First-principles data

We ran DFT (PBEsol) on Cd3SnS4 (P4/mmm) and found that its lowest Γ-point phonon frequency excluding acoustic modes (imaginary reported as negative) is 42.80 cm^-1, its mean linear thermal expansivity at 300 K is 18.73 ×10⁻⁶ K⁻¹, its linear thermal expansivity normal to the c-axis at 300 K is 20.63 ×10⁻⁶ K⁻¹, its α_c at 300 K is 14.94 ×10⁻⁶ K⁻¹, its Gruneisen gamma at 300 K is 2.224 and its C_p(300 K) is 198.96 J/(mol K).
We ran a learned potential, harmonic, on a structure that the potential relaxed and DFT didn't on BaAuPb3 (I4mm) (element: Ba) and found that its upper-to-lower edge frequency ratio of the lowest phonon band gap (machine-learning potential, 1 if no gap) is 1.1, its zero-point energy from a machine-learned potential is 12.9 meV/atom, its harmonic lattice entropy at 298 K from ML force field phonons is 279.0 J/(mol K), its Ba-projected average phonon frequency ⟨ω⟩ (ML potential) is 58 cm^-1 and its single-axis rms vibrational amplitude of barium at 298 K with a machine learning interatomic potential is 0.159 angstrom.
When half-Heusler LuPtSb (F-43m) is calculated with DFT (PBEsol), the lowest Γ-point phonon frequency excluding acoustic modes (imaginary reported as negative) is 140.1 cm^-1, the mean linear thermal expansivity at 300 K is 9.214 ×10⁻⁶ K⁻¹, the Gruneisen gamma at 300 K is 1.789, the C_p(300 K) is 73.68 J/(mol K) and the entropy S at T = 298.15 K is 120.69 J/(mol K).
We ran r2SCAN+U+rVV10, quasi-harmonic to first order, at constant pressure on Rb2NiMnCl6 (P4/mmm) and found that its C_P (r²SCAN+U, T = 300 K) is 247 J/(mol K).